DFT results

Within HSE06, a Fe_i center in zinc blende cadmium sulfide in F-43m (remark: further charges may be stable) is found to have an emission bandwidth at 300 K for hole capture by a center of charge +1 of 0.54 eV. Conduction-band electrons in barium hafnium sulfide (BaHfS3) in Pnma was studied in r²SCAN+SOC, where its thermoelectric power at 600 K and a carrier density of 1e+18 cm⁻³ equals -598 μV K⁻¹, its thermoelectric power at 600 K and a carrier density of 1e+19 cm⁻³ equals -403 μV K⁻¹, its thermoelectric power at 600 K and a carrier density of 1e+20 cm⁻³ equals -228 μV K⁻¹ and its thermoelectric power at 600 K and a carrier density of 1e+21 cm⁻³ equals -78 μV K⁻¹. Sr2LuPaO6 in P2_1/c was studied in r²SCAN, where its mean Bader basin volume V_Bader of Sr equals 16.9 Å³, its mean Bader basin volume V_Bader of Lu equals 11.8 Å³, its mean Bader basin volume V_Bader of Pa equals 15.4 Å³ and its mean Bader basin volume V_Bader of O equals 15.2 Å³. Within r²SCAN+rVV10, from the Fermi surface, BiInSe2 in P4/mmm is found to have a mean intraband plasma frequency of 5.07 eV. Within LDA, ZrTa2SiC2 in P6_3mc (in the unit cell of ZrTa2AlC2) is found to have a theoretical band gap of 0.00 eV. Na3AgO2 in Ibam was studied in r²SCAN+D3(BJ) (remark: doubtful: it includes the strain energy of another functional's geometry), where its ΔE_f equals -1.20 eV per atom. defect chalcopyrite mercury thiogallate in I-4 was studied in a model fitted to full electron-phonon transport (PBEsol, on bands fitted to HSE06's, with spin-orbit coupling), where its optimized power factor S²σ for electron doping (directional mean, model calibrated on full matrix elements) equals 3.8 μW/(cm K²). Ti2Fe3Ge in P6_3/mmc was studied in r²SCAN, where its rigidity modulus equals 97.0 GPa, its elastic modulus equals 239 GPa, its Poisson's ratio (μ) equals 0.23, its theoretical density equals 6.93 g cm⁻³, its bulk modulus equals 148 GPa and its universal anisotropic index equals 0.38. Within HSE06, a Mg_i center in anatase titanium dioxide in I4_1/amd (remark: further charges may be stable) is found to have a trap level E_t − E_v (+2/+1) of 3.66 eV, a trap depth E_c − E_t (+2/+1) of 0.02 eV, a trap level E_t − E_v (+1/0) of 3.68 eV and a trap depth E_c − E_t (+1/0) of 0.00 eV. Y2ZrS5 in Cmcm was studied in r²SCAN+SOC, where its r2SCAN-calculated gap including spin-orbit effects equals 1.99 eV. Within r²SCAN, EuSnTeO6 in P312 is found to have a mean force-constant self-term for Eu of 101 N/m, a mean force-constant self-term for Sn of 411 N/m, a mean force-constant self-term for Te of 649 N/m and a mean force-constant self-term for O of 190 N/m. ordered CdSnAs0.5P1.5 in C2 was studied in r²SCAN+SOC (remark: The undoped crystal's own electrons and holes change the coefficient by 10 μV/K or more up to 10¹⁸ per cm³ at 900 K, and the second set's often at heavier doping and lower temperature too. Those values hang on the gap, and on giving electrons and holes the same relaxation time. r2SCAN usually makes a gap too narrow. HSE06 gives these bands a gap of 0.99 eV), where its intrinsic Seebeck coefficient along the direction of highest electrical conductivity at 600 K equals -363 μV K⁻¹, its intrinsic Seebeck coefficient along the direction of highest electrical conductivity at 900 K equals -228 μV K⁻¹, its Seebeck coeff. (intrinsic, 2nd most conductive direction, 600 K) equals -369 μV K⁻¹, its Seebeck coeff. (intrinsic, 2nd most conductive direction, 900 K) equals -229 μV K⁻¹, its Seebeck coefficient S of the undoped material at 600 K along the principal axis of lowest conductivity equals -373 μV K⁻¹ and its Seebeck coefficient S of the undoped material at 900 K along the principal axis of lowest conductivity equals -229 μV K⁻¹. La2Ir5P2 in P4/mmm was studied in r²SCAN, where its lanthanum 5d occupation number per atom equals 2.3, its mean energy of the filled lanthanum 5d states measured from the Fermi level equals -3.34 eV, its lanthanum 4f occupation number per atom equals 0.3, its mean energy of the filled lanthanum 4f states measured from the Fermi level equals -2.13 eV, its iridium 5d occupation number per atom equals 7.9 and its mean energy of the filled iridium 5d states measured from the Fermi level equals -2.87 eV. Within r²SCAN+rVV10, LiZr2S4 in Fd-3m is found to have a theoretical density of 3.59 g cm⁻³, an energy relative to competing phases of 9 meV per atom, an atomisation energy per atom of 5.50 eV per atom and a Fermi-level density of states of 0.52 per eV per atom. Within r²SCAN, CsSrMnCrN4 in P2_1 is found to have a rigidity modulus of 28 GPa and an elastic modulus of 74 GPa. Within r²SCAN, lead metagermanate (PbGeO3) in Pm-3m is found to have a K/G of 1.61, a longitudinal speed of sound of 6.06 km s⁻¹, a shear wave velocity of 3.53 km s⁻¹, an average speed of sound of 3.92 km s⁻¹, a T_D of 519 K and a κ_ph,min of 1.4 W/m-K. Within r²SCAN, TiMo4 in R-3m is found to have a titanium 3d density of states at the Fermi energy per eV per titanium atom of 0.45 and a molybdenum 4d density of states at the Fermi energy per eV per molybdenum atom of 0.35. Within rMS-RPBEl, the BaMg2AuSi (100) surface in I4mm (6.8 Å thin film) (remark: doubtful: it includes the strain energy of another functional's geometry) is found to have a surface energy γ of 0.86 J/m2. BaRhZnIn in R3m was studied in r²SCAN, where its unscreened Drude ħω_p equals 3.61 eV, its minimum unscreened ħω_p over polarizations equals 2.13 eV, its lowest plasmon frequency equals 9.89 eV, its negative of the ratio of the real to the imaginary part of the permittivity at 633 nm equals 0.80, its total solar absorptance of an opaque surface equals 38 % and its luminous transmittance of a 10 nm thick film equals 37 %. The (101) surface of ErPt2Si2 in I4/mmm (ending in Pt over Si) was studied in r²SCAN, where its workfunction equals 5.03 eV. MgAl2Se4 in I-42m was studied in TASK, where its hole effective mass (harmonic mean over directions) equals 1.213 m_e. Within HSE06, holes trapped by the film itself in amorphous Y2O3 (mean over sites) (remark: this method failed its lab check; a learned potential made the glass) is found to have an effective U for charge state +1 of -0.65 eV. Within PBEsol, Rh3PtGa2 in P-3m1 is found to have a DOS near E_F (about ±0.2 eV) of 0.552 states/eV per atom, a G_Hill of 46.73 GPa, a Hill-averaged Young's modulus of 131.3 GPa, an elastic tensor component C11 of 322.4 GPa, an elastic tensor component C12 of 231.2 GPa and an elastic tensor component C13 of 146.8 GPa. Within r²SCAN with HSE06 band edges, a Li_Zn center in 6H-zinc sulfide (2a site, fractional coordinates 0, 0, 0, growth limit where the defect forms most readily) (remark: further charges may be stable) is found to have a defect formation energy at mid-gap of -0.16 eV.